compound & symmetry & system & theory & remark & result \\
\hline
Fr2OsBrClF4 & Fmm2 & - & r²SCAN & - & distance to the convex hull 19 meV/atom; theoretical density 6.01 g cm⁻³; ΔHf (incl. SOC) -2.097 eV atom⁻¹ \\
Na3Mn2InS6 & P-1 & - & r²SCAN & - & magnetization M 0.00 μB/atom \\
KNOF2 & Pnma & (100) surface plane, outermost layer N, subsurface O & r²SCAN & - & Δz of surface N (positive away from the slab center) -0.08 angstrom \\
MnAu5Al & P4/mmm & neutral Mn vacancy, 28-atom cell, from the pure elements & r²SCAN & - & defect formation enthalpy ΔHf 1.04 eV \\
monoclinic Ga2S3 & Cc & S vacancy, site 4a at 0.2 0.09 0.63 & r2SCAN with HSE06 band edges & - & zero-phonon line (ZPL) for electron capture at q = +2 1.95 eV; Franck–Condon relaxation energy on electron trapping by the +2 charge state 1.26 eV; average phonon energy for electron capture in charge state +2 13 meV; lower limit of the Huang-Rhys parameter for electron capture at q = +2 99.8; classical barrier for electron capture by multiphonon emission at a center of charge +2 0.09 eV; luminescence band maximum for radiative capture of an electron by the defect with charge +2 0.69 eV \\
Cu2ZnSnTe2Se2 & Fmm2 & - & r2SCAN with spin–orbit coupling & The undoped crystal's own electrons and holes change the coefficient by 10 μV/K or more up to 10²⁰ per cm³ at 300 K, up to 10²⁰ at 600 K and up to 10²¹ at 900 K, and the second set's often at heavier doping and lower temperature too. Those values hang on the overlap, and on giving electrons and holes the same relaxation time. r2SCAN can close a real gap. HSE06 gives these bands a gap of 0.19 eV & undoped Seebeck coefficient at room temperature in the density-of-states scattering model -50 uV/K; undoped Seebeck coefficient at 600 K in the density-of-states scattering model -58 uV/K; undoped Seebeck coefficient at 900 K in the density-of-states scattering model -51 uV/K \\
Ba3NpTi2O9 & P-3m1 & - & HSE & - & calculated bandgap energy 2.49 eV \\
RbMgScSe3 & P21/m & - & r2SCAN+rVV10 & - & size of the Mg NMR quadrupolar coupling CQ 3.94 MHz; highest NQR transition frequency for Mg 1.07 MHz; electric field gradient Vzz at Sc 1.35 ×10²¹ V/m²; Sc-site field-gradient asymmetry parameter 0.65; size of the Sc NMR quadrupolar coupling CQ 7.16 MHz; highest NQR transition frequency for Sc 1.47 MHz \\
Sr2Ir2Zn3Cd & Pm & - & r2SCAN+rVV10 & - & E_form -0.23 eV atom⁻¹ \\
KSmSe2 & R-3m & 1.5 GPa & HSE & - & V/N 29.9 Å3/atom \\
WNi3Rh4 & Pmma & - & r²SCAN & - & Fermi-level DOS projected onto W 5d orbitals (per eV per W atom) 0.48; Fermi-level DOS projected onto Ni 3d orbitals (per eV per Ni atom) 1.29; Fermi-level DOS projected onto Rh 4d orbitals (per eV per Rh atom) 0.82 \\
HfTiO4 & I41md & - & r²SCAN & - & E_coh with spin-orbit coupling 7.18 eV atom⁻¹ \\
Sc17Ti4Ta4C21 & P-1 & - & r²SCAN & the magnetic order is undecided & magnetization M 0.06 μB/atom \\
Cs4In2S5 & P-1 & Rb_Cs center (3-fold site), 1 out of 16 & r²SCAN & - & substitution energy 0.11 eV \\
CaIrF6 & C2/m & - & r²SCAN & - & mean Ca Bader volume 12.1 Å³; mean Ir Bader volume 12.3 Å³; mean F Bader volume 16.3 Å³ \\
AuPuI6 & P-1 & - & r2SCAN+rVV10 & - & modulus of the Pu atomic spin moment with SO coupling 4.81 μB \\
KBeAlH6 & P312 & - & r²SCAN & - & distance to the convex hull 64 meV/atom; cohesive energy Ec 2.62 eV atom⁻¹; theoretical density 1.41 g cm⁻³ \\
Ta2RuAu & I4/mmm & - & r²SCAN & - & occupation n_5d per Ta atom 4.0; occupied Ta 5d band centre relative to EF -2.53 eV; occupation n_4d per Ru atom 7.3; occupied Ru 4d band centre relative to EF -2.57 eV; occupation n_5d per Au atom 9.4; occupied Au 5d band centre relative to EF -5.99 eV \\
ScNiGa2 & Cmcm & - & r²SCAN & - & electron–phonon coupling constant λ 0.28; share of the total EPC constant due to the three lowest-frequency phonon branches 24 %; Tc 0.00 K; superconducting critical temperature Tc (anisotropic calculation) 0.00 K; electronic heat capacity coefficient renormalised by electron-phonon coupling 4.6 mJ/(K² mol of formula units); electronic density of states N(EF) for both spin directions 0.38 per eV per atom \\
Tb5Mg24 & I-43m & - & r²SCAN & - & lightness in the CIE L*a*b* color space 87; a* 5; CIELAB b* 0.00; C* (CIELAB color) 5 \\
MnPt & P4/mmm & (100) surface, ending in half a plane of Mn over Pt & r²SCAN & - & mean in-plane tensile surface stress 1.8 N/m \\
HfScCu2Si2 & P21/m & - & GGA-PBEsol & - & N(E) within ~0.4 eV of EF 0.448 states/eV per atom \\
TiHf2TaSe8 & P2/m & Bi_Hf center (site 1 of 2), 1 out of 4 & rVV10 & - & N(E) within ~0.4 eV of EF 0.519 states/eV per atom \\
NbW3S5Te3 & P3m1 & (0001) plane strained biaxially by -1.5% & HSE06+D3(BJ) & - & calculated bandgap energy 0.00 eV \\
Zn3GaN3 & P2/m & - & r²SCAN & - & calculated bandgap energy 0.37 eV \\
PrNdO2S & P3m1 & - & r²SCAN & - & E_form -3.35 eV atom⁻¹ \\
Mg2NiZn3 & R-3m & - & r²SCAN & - & imaginary part of the interband dielectric function at 3 eV 16; imaginary part of the interband dielectric function at 5 eV 4.3 \\
ZnBeTe2 & Pmn21 & Te_Zn center & r2SCAN+rVV10 with HSE06 band edges & - & charge-state transition level (+/2+) referenced to the VBM 0.17 eV; charge-state transition level (+/2+) under the CBM 2.45 eV; charge-state transition level (0/+) referenced to the VBM 0.54 eV; charge-state transition level (0/+) under the CBM 2.09 eV; charge-state transition level (−/0) referenced to the VBM 1.44 eV; charge-state transition level (−/0) under the CBM 1.18 eV \\
Pb (100) [Fm-3m]/SrCO3 (101) [Pnma] Schottky contact & - & - & r2SCAN+rVV10 with HSE06 band edges & this method failed a lab check: a barrier's change between two metals on one substrate & Schottky barrier to the conduction band 2.73 eV; Schottky barrier to the valence band 3.67 eV \\
AcCoH6 & R-3m & - & r2SCAN shifted to the HSE06 gap & - & refractive index in the long-wavelength limit 2.25; ε_inf 5.04; n at 589 nm 2.33; Δn(λ → ∞) 0.016; optical birefringence at 589 nm 0.022; Abbe coefficient 20 \\
TiIrZn & P-3m1 & - & r²SCAN & metallic, and in good metals electrons carry most of the heat & ratio of bulk modulus to shear modulus 3.21; speed of longitudinal sound waves 4.85 km s⁻¹; transverse speed of sound 2.28 km s⁻¹; Debye sound velocity vD 2.56 km s⁻¹; ΘD 313 K; minimum lattice contribution to the thermal conductivity 0.88 W/mK \\
Ti4RuS8 & C2/m & - & r²SCAN & - & reflectivity (450 nm) 37 %; reflectivity (550 nm) 39 %; reflectivity (633 nm) 34 %; reflectivity (650 nm) 34 % \\